Q: What does r2SCAN with HSE06 band edges give for interstitial Mo in cubic Sc2O3 (Ia-3) (in the growth that favours it most) (remark: further charges may be stable)?
A: The defect formation energy at the valence band maximum (q = 0) is 5.32 eV.